Q: What does r2SCAN+rVV10 give for Tl3AgTe2 (P21/c)?
A: The K$_0$ is 30 GPa.